Calculated properties

formula	symmetry	case	functional	result
PbAs2Te4	P21/m	-	r2SCAN+rVV10	density ρ 6.55 g/cm³; energy above the convex hull of competing phases 35 meV per atom; crystal binding energy relative to isolated atoms 2.86 eV/atom
Ba2CaCuFe2F14	C2/c	-	hybrid DFT (HSE06)	calculated electronic band gap 4.7 eV
K2CuTaSe4	Fddd	at T = 300 K	r2SCAN+rVV10	median group speed of heat-carrying modes in the direction of poorest heat conduction 1.1 km/s; τ_median of heat carriers along the axis of smallest κ 14 ps
Co4B2H	I-42m	double counting: fixed, kelvin: 600	PBEsol+DMFT at 600 K with a fixed double counting	magnetic-ion PDOS normalized to the total DOS at the poorer DMFT gap edge (0 when the gap is absent or determined by a wide band) 0.00 %